Compound & Symmetry & Theory & Remark & Result \\
\hline
As2GeZn & P-4m2 & PBE+rVV10L & - & volume of the unit cell 92.73 Å³; number of formula units Z 1 \\
Ta2Ni & Fmmm & HSE06 & - & volume of the unit cell (Z = 4) 184.7 Å³; volume per atom 15.39 Å³ \\
bct Sn & I4/mmm & PBEsol & - & volume of the unit cell (2 atoms) 54.26 Å³ \\
Al2Fe3Si & P63/mmc & r2SCAN & - & volume of the unit cell (12 atoms) 148.5 Å³ \\
Rh2AgZn3 & P4/mmm & SevenNet-0 (machine-learned potential) & - & volume of the unit cell (Z = 1) 88.76 Å³ \\
AlGaInZr & Pmmm & PET-MAD-S 1.6 (machine-learned potential) & doubtful: it relaxed to a cell whose proportions differ from the given one's by over 8% & volume of the unit cell 75.21 Å³; number of formula units Z 1 \\
KAuI2 & Pnma & r2SCAN+rVV10 & - & volume of the unit cell (16 atoms) 592.5 Å³ \\
pyrite-type LiO2 & - & WC & - & volume of the unit cell (12 atoms) 110.8 Å³ \\
TiTe & Pnma & r2SCAN & - & volume of the unit cell (Z = 4) 182.9 Å³ \\
AsCaMg2P & P3m1 & PBEsol & - & volume of the unit cell (5 atoms) 110.2 Å³; volume per atom 22.03 Å³ \\
CsNaTe & P-6m2 & PBEsol & - & volume of the unit cell (Z = 1) 124.1 Å³; volume per atom 41.37 Å³ \\
pyrochlore-type La2O7Zr2 & - & SevenNet-0+D3(BJ) (machine-learned potential) & - & volume of the unit cell (88 atoms) 1269 Å³ \\
B2Ir3Tm & P6/mmm & r2SCAN & - & volume of the unit cell 79.20 Å³; number of atoms in the cell 6; volume per atom 13.20 Å³ \\
MgSnO3 & P21/m & MACE-MPA-0+D3(BJ) (machine-learned potential) & - & volume of the unit cell 137.7 Å³; number of atoms in the cell 10 \\
KHg & P-1 & r2SCAN & - & volume of the unit cell (8 atoms) 299.3 Å³ \\
NbRb3SeTe3 & R3m & LDA & - & volume of the unit cell (hexagonal axes, 24 atoms) 893.8 Å³ \\
C4NbTaTi2 & Pmm2 & r2SCAN & - & volume of the unit cell 85.45 Å³; number of atoms in the cell 8 \\
SeTe2Zn3 & Imm2 & PBEsol & - & volume of the unit cell 312.0 Å³; number of formula units Z 2; volume per atom 26.00 Å³ \\
LiSe8 & C2/m & HSE06+D3(BJ) & - & volume of the unit cell (Z = 2) 423.6 Å³; volume per atom 23.54 Å³ \\
Hf2Se4Te2Zr & C2/m & rVV10 & - & volume of the unit cell 506.8 Å³; number of formula units Z 2 \\
CoAs & P63/mmc & r2SCAN+rVV10 & - & volume of the unit cell 53.28 Å³; number of atoms in the cell 4; volume per atom 13.32 Å³ \\
F6PbSn & R-3 & optB86b-vdW & - & volume of the unit cell (hexagonal axes) 327.4 Å³; number of atoms in the cell 24 \\
Co2Nb2Zn & Immm & r2SCAN & - & volume of the unit cell (10 atoms) 140.4 Å³ \\
Ge2Si3Sn & Imm2 & MACE-MPA-0 (machine-learned potential) & - & volume of the unit cell (12 atoms) 282.5 Å³ \\
Bi2O6SnZr & R3 & r2SCAN & - & volume of the unit cell (hexagonal axes, 30 atoms) 455.6 Å³ \\
B4TiZr & Immm & PET-MAD-S 1.6 (machine-learned potential) & - & volume of the unit cell 113.9 Å³; number of formula units Z 2; volume per atom 9.489 Å³ \\
CdCl3Na & R-3 & r2SCAN+rVV10 & - & volume of the unit cell (hexagonal axes, 30 atoms) 725.7 Å³ \\
KNaNpO3 & P21/m & r2SCAN+U & - & volume of the unit cell (Z = 2) 197.6 Å³ \\
chalcopyrite ZnGeP2 & I-42d & SevenNet-0 (machine-learned potential) & - & volume of the unit cell (Z = 4) 328.1 Å³ \\
SnSi9 & I-4 & r2SCAN & - & volume of the unit cell 427.0 Å³; number of formula units Z 2 \\
Ba3Pt2 & R-3c & r2SCAN & - & volume of the unit cell (hexagonal axes, 30 atoms) 1168 Å³ \\
Fe2Se4Sr & I4/m & r2SCAN & - & volume of the unit cell (Z = 2) 358.8 Å³ \\